With r2SCAN meta-GGA, we obtain for Li₂MgSi (F-43m, no. 216) a net magnetisation per formula unit of 0.00 μ_B.
Calculations on BaGeO3 (P212121) with HSE06 hybrid DFT yield a net magnetisation per formula unit of 0.00 μ_B.
With r2SCAN meta-GGA, we obtain for PbCdTi₂O₆ (P-3, no. 147) a net magnetisation per formula unit of 0.00 μ_B.
Calculations on Co₅Al₃O₁₂ (Pc, no. 7) with r2SCAN meta-GGA yield a net magnetisation per formula unit of 0.00 μ_B.
Calculations on RbRu₂S₂ (I4/mmm, no. 139) with r2SCAN meta-GGA yield a net magnetisation per formula unit of 0.00 μ_B.
With LDA (VWN), we obtain for Mg₃Gd (Fm-3m, no. 225) (remark: not the ground state) a net magnetisation per formula unit of 7.11 μ_B.
With r2SCAN meta-GGA, we obtain for LiBaAl₄O₆N (P6₃mc, no. 186) a net magnetisation per formula unit of 0.00 μ_B.
Calculations on Zr₅Ni₂ (P6₃/mmc, no. 194) with r2SCAN meta-GGA yield a net magnetisation per formula unit of 0.00 μ_B.
Calculations on tolbachite (copper(II) chloride) with DFT (PBEsol) (remark: in its own antiferromagnetic order) yield a net magnetisation per formula unit of 0.00 μ_B.
Calculations on Sr₂ZrIrO₆ (C2/m, no. 12) with BEEF-vdW (remark: another spin order may be lower) yield a net magnetisation per formula unit of 0.98 μ_B.
Calculations on Tl₂Ge₂Te₃ (R-3m, no. 166) with r2SCAN meta-GGA yield a net magnetisation per formula unit of 0.00 μ_B.
With r2SCAN meta-GGA, we obtain for Ca₄SiTe₂ (I-42d, no. 122) a net magnetisation per formula unit of 0.00 μ_B.